Pb3MgS4 in Pmn21 by HSE06 → calculated band gap E_g 1.3 eV
Rh-Pt-Al compound RhPtAl in Pnma by r²SCAN → calculated band gap E_g 0.0 eV
Zn7Cd4Mg4GeSe16 in I-4 by HSEsol → calculated band gap E_g 0.9 eV
Na3HF2 in Immm by HSE06 → calculated band gap E_g 5.9 eV
Ti8C2N3 in C2/m by r²SCAN → calculated band gap E_g 0.0 eV
cubic MoBaO3, uniaxial strain ∥ [001]: -0.5% by HSE12s → calculated band gap E_g 0.0 eV
lanthanum rhodium phosphide LaRh2P2 in I4/mmm, (100)-oriented surface, 6.2-Å-thick slab by HSE06 → calculated band gap E_g 0.0 eV
calcium carbide CaC in C2/m by HSE06 → calculated band gap E_g 0.0 eV